Simulation summary

Task: estimate the DFT-PBE result for tetragonal WMoBa2O8 (space group I-4, tetragonal).
Answer: unit cell volume (24 atoms) 420.7 Å³

Q: What does r2SCAN+D3(BJ) give for orthorhombic GeSbTe (space group Pnna, orthorhombic)?
A: The unit-cell volume is 779.7 Å³, the number of atoms in the cell is 24 and the volume per atom is 32.49 Å³.

Task: estimate the SCAN result for α-lithium metaborate.
Answer: unit cell volume 145.8 Å³ and number of formula units Z 4

Task: estimate the DFT (r2SCAN) result for orthorhombic Pt2MoNb (space group Pmm2, orthorhombic).
Answer: cell volume 62.57 Å³, number of formula units Z 1 and volume per atom 15.64 Å³

Task: estimate the PET-MAD-S 1.6 (machine-learned potential) result for rhombohedral Cu3K2FrSb2 (space group R-3m, rhombohedral).
Answer: conventional cell volume (hexagonal axes, Z = 3) 738.6 Å³ and volume per atom 30.77 Å³

Q: What does PET-OMAD-S (machine-learned potential) give for trigonal AlSc4YN6 (space group P-3m1, trigonal)?
A: The unit-cell volume is 134.1 Å³ and the number of formula units Z is 1.

Task: estimate the r2SCAN+U result for Ta2W2O9 (space group C2/m).
Answer: conventional cell volume (Z = 4) 716.0 Å³ and volume per atom 13.77 Å³

Task: estimate the PET-OMAD-S (machine-learned potential) result for monoclinic ordered Ga0.25Al0.75P (space group Cm, monoclinic).
Answer: unit-cell volume 326.1 Å³ and number of atoms in the cell 16